formula & method & remark & result \\
\hline
P63mc CdSe(10-10) on I-42d AgInSe2(101) & r2SCAN+rVV10 & - & interfacial work of separation 0.39 J/m2; shortest interatomic distance across the interface 2.61 Å; dipole-induced potential shift at the interface -0.06 eV \\
fcc Pt(100)/cubic TbHg(100) junction & r2SCAN+rVV10 & - & interfacial work of separation 5.29 J/m2; shortest interatomic distance across the interface 2.55 Å; interfacial contact potential 2.43 eV \\
cubic HfO$_2$(110)/cubic InP(110) junction & r2SCAN+rVV10 & - & interfacial work of separation 0.883 J/m2; shortest interatomic distance across the interface 2.03 Å; dipole-induced potential shift at the interface -1.86 eV \\
hexagonal Mg(0001)/cubic FeNi$_3$(111) junction & r2SCAN+rVV10 & - & interfacial work of separation 2.74 J/m2; shortest interatomic distance across the interface 2.47 Å; interfacial contact potential -1.25 eV \\
fcc Pd(100)/tetragonal Ba$_4$As$_2$O(001) junction & r2SCAN+rVV10 & this method failed a lab check: work of separation & interfacial work of separation 1.86 J/m2 \\
fcc Pt(111)/orthorhombic Co$_2$Si(001) junction & r2SCAN+rVV10 & - & interfacial work of separation 4.38 J/m2; shortest interatomic distance across the interface 2.37 Å; interfacial contact potential 1.09 eV \\
β-BaCu$_4$S$_3$(011)/cubic BaSnO$_3$(110) junction & r2SCAN+rVV10 & - & interfacial work of separation 1.29 J/m2; shortest interatomic distance across the interface 1.83 Å; dipole-induced potential shift at the interface 0.136 eV \\
I4/mmm WSi2(101) on R-3c Al2O3(0001) & r2SCAN+rVV10 & this method failed a lab check: work of separation & interfacial work of separation 1.36 J/m2 \\